Computed values

## Bi4Si3O12 (I-43d)
PBE results
volume of the conventional unit cell (Z = 4): 1134 Å³
volume per atom: 14.92 Å³

## rhombohedral C1 K4 Pb1 Se1 (#160)
PBE+D3(BJ) results
unit cell volume (hexagonal axes, 21 atoms): 771.8 Å³

## GaAlNAs (P3m1)
MACE-MPA-0 (machine-learned potential) results
volume of the conventional unit cell: 66.60 Å³
number of formula units Z: 1

## W2Mo2Si7Ge (I4mm)
HSE06 results
unit-cell volume: 323.8 Å³
number of formula units Z: 2
volume per atom: 13.49 Å³

## monoclinic Ca3 O6 Sb1 (#12)
r2SCAN results
volume of the conventional unit cell (20 atoms): 273.0 Å³

## Ca3HgO4 (C2/m)
r²SCAN+rVV10 results
conventional cell volume: 234.6 Å³
number of formula units Z: 2

## trigonal Cd1 S1 Se2 Zn2 (#156)
SevenNet-l3i5 (machine-learned potential) results
conventional cell volume: 146.9 Å³
number of formula units Z: 1

## RbKMg2F6 (Fm-3m)
PBEsol results
unit cell volume: 520.2 Å³
number of formula units Z: 4
volume per atom: 13.01 Å³

## Lu2Co3Al (R-3m)
r2SCAN results
cell volume (hexagonal axes): 283.0 Å³
number of formula units Z: 3

## orthorhombic Ba1 O6 Pb1 Ti2 (#38)
PBE results
unit cell volume (20 atoms): 265.5 Å³
volume per atom: 13.28 Å³

## BaCaLaNbO6 (Cm)
WC results
cell volume V: 299.9 Å³
number of atoms in the cell: 20

## Ti2VAu (P42/mmc)
OFR2 results
volume of the conventional unit cell (8 atoms): 122.9 Å³

## trigonal Ca1 Ge1 H1 In1 (#156)
LDA results
conventional cell volume (Z = 1): 74.93 Å³
volume per atom: 18.73 Å³

## monoclinic C3H5ClN2O (#14)
r²SCAN+rVV10 results
cell volume V: 484.6 Å³
number of atoms in the cell: 48

## MoIrNiZn (I-4m2)
r2SCAN results
unit cell volume (8 atoms): 106.7 Å³
volume per atom: 13.34 Å³

## trigonal Br6 Cd1 Cs1 Sc1 (#149)
LDA results
cell volume V: 320.9 Å³
number of formula units Z: 1
volume per atom: 35.65 Å³

## orthorhombic strontium stannate (#74)
PBEsol+D3(BJ) results
conventional cell volume (20 atoms): 265.9 Å³

## Zn3In2Se6 (Cm)
r²SCAN+rVV10 results
unit cell volume: 555.3 Å³
number of formula units Z: 2

## Cs2TlScF6 (Fm-3m)
r²SCAN+rVV10 results
unit cell volume: 803.2 Å³
number of formula units Z: 4
volume per atom: 20.08 Å³

## tetragonal Br5 Cl1 Cs2 Li4 (#121)
HSE06 results
cell volume V: 707.5 Å³
number of atoms in the cell: 24

## trigonal disodium hexafluorozirconate (#162)
PET-MAD-S 1.6 (machine-learned potential) results
unit cell volume: 123.9 Å³
number of atoms in the cell: 9

## rhombohedral Au1 In1 Te2 (#160)
PET-OMAD-S (machine-learned potential) results
cell volume (hexagonal axes, Z = 3): 395.1 Å³

## Sr4PBiO (I4mm)
r²SCAN+D3(BJ)-ATM results
cell volume: 406.1 Å³
number of atoms in the cell: 14

## rhombohedral KTO (#148)
MACE-MPA-0 (machine-learned potential) results
volume of the unit cell (hexagonal axes, 30 atoms): 475.5 Å³

## tetragonal Rh3 Zn1 (#139)
PBEsol results
volume of the conventional unit cell (8 atoms): 107.1 Å³

## cubic Ba2 Sb1 (#225)
HSE06 results
unit cell volume: 556.4 Å³
number of formula units Z: 4

## cubic Ba2 Ce1 Ni1 O6 (#225)
r²SCAN+U results
volume of the conventional unit cell: 555.6 Å³
number of formula units Z: 4

## tetragonal Ge1 Mg2 S4 (#82)
r2SCAN results
volume of the unit cell (14 atoms): 320.3 Å³

## WCoCuAl (Pmm2)
EAM (force field) results
remark: doubtful: it relaxed to a cell whose proportions differ from the given one's by over 8%
volume of the conventional unit cell (Z = 1): 55.50 Å³

## tetragonal yttrium tantalate (#119)
PBEsol results
volume of the conventional unit cell: 174.8 Å³
number of formula units Z: 2

## tetragonal Al1 Co2 Ti3 (#123)
MACE-MPA-0 (machine-learned potential) results
cell volume (6 atoms): 85.54 Å³

## tetragonal F5 K2 Na1 O1 Ti1 (#107)
PBEsol results
unit cell volume (20 atoms): 288.7 Å³